Mg$_{2}$HgTe$_{3}$ [Cc], Mg$_{\mathrm{Hg}}$ center, under the most favorable growth conditions for the defect / r2SCAN+rVV10 with HSE06 band edges / defect formation energy at mid-gap -0.03 eV
Cu$_{2}$Ga$_{2}$SeS$_{3}$ [C2], Si$_{\mathrm{Ga}}$ center, under the most favorable growth conditions for the defect / r2SCAN with HSE06 band edges / defect formation energy at mid-gap 0.65 eV
Ba$_{3}$Al$_{3}$As$_{5}$ [R$\bar{3}$c], As$_{\mathrm{Al}}$ center, 36f position, fractional coordinates 0.03, 0.48, 0.05, synthesis conditions most favouring the defect / r2SCAN+rVV10 with HSE06 band edges / defect formation energy at mid-gap 0.98 eV